Compound; Space group; Method; Result
La2Nb2N5; C2/m; r2SCAN; "average QTAIM charge of La 1.90 e; average QTAIM charge of Nb 2.18 e; average QTAIM charge of N -1.63 e"
Sc2Pd5Zn; #55; r2SCAN; "average QTAIM charge of Sc 1.64 e; average QTAIM charge of Pd -0.70 e; average QTAIM charge of Zn 0.21 e"
W9C4; #155; r2SCAN; "average QTAIM charge of W 0.78 e; average QTAIM charge of C -1.76 e"
Zr11Co4Cu9; #65; r2SCAN; "average QTAIM charge of Zr 1.31 e; average QTAIM charge of Co -1.33 e; average QTAIM charge of Cu -1.01 e"
LiAgPdF6; P-31c; r2SCAN; "average QTAIM charge of Li 0.92 e; average QTAIM charge of Ag 0.99 e; average QTAIM charge of Pd 1.81 e; average QTAIM charge of F -0.62 e"
VCoPt; #63; r2SCAN; "average QTAIM charge of V 1.19 e; average QTAIM charge of Co -0.04 e; average QTAIM charge of Pt -1.15 e"
MgRu6Si5; #71; r2SCAN; "average QTAIM charge of Mg 1.62 e; average QTAIM charge of Ru -0.89 e; average QTAIM charge of Si 0.74 e"
TiRh2Pt5; Pbam; r2SCAN; "average QTAIM charge of Ti 1.66 e; average QTAIM charge of Rh 0.00 e; average QTAIM charge of Pt -0.33 e"